* La4SiTeSe2 (P2/m, monoclinic): r2SCAN+rVV10 cell volume 241.8 Å³, number of formula units Z 1, volume per atom 30.23 Å³
* LiBa2Cu (P63/mmc): r2SCAN+rVV10 volume of the unit cell 310.3 Å³, number of formula units Z 2
* Pb2Cd4Se3Te3 (Cm): PET-OMat-S (machine-learned potential) volume of the unit cell 848.9 Å³, number of formula units Z 2, volume per atom 35.37 Å³
* Fe2CS (Pmc2_1, orthorhombic): PET-OMat-S (machine-learned potential) volume of the unit cell (Z = 2) 80.30 Å³, volume per atom 10.04 Å³
* YGa3Al2N6 (yttrium gallium aluminum nitride) (C222, orthorhombic): PET-OMAD-S (machine-learned potential) unit cell volume 288.4 Å³, number of formula units Z 2, volume per atom 12.02 Å³
* BeZn3Se2Te2 (Pmm2, orthorhombic): PET-MAD-S 1.6 (machine-learned potential) volume of the conventional unit cell (8 atoms) 192.5 Å³
* AlIn2Te2S2 (Cm): HSE06 unit-cell volume 355.5 Å³, number of atoms in the cell 14
* RbLi3BeO3 (rubidium lithium beryllium oxide) (Aem2, orthorhombic): r2SCAN volume of the unit cell (32 atoms) 346.6 Å³
* GaN (R3m): r2SCAN unit-cell volume (hexagonal axes, 30 atoms) 341.2 Å³, volume per atom 11.37 Å³
* CsKTl2Se4 (cesium potassium thallium selenide) (I422, tetragonal): PBEsol unit cell volume 497.3 Å³, number of formula units Z 2
* LiBeBN2 (Pmm2, orthorhombic): r2SCAN cell volume (5 atoms) 43.90 Å³
* Sc2CBr2 (P-3m1): r2SCAN cell volume (5 atoms) 103.4 Å³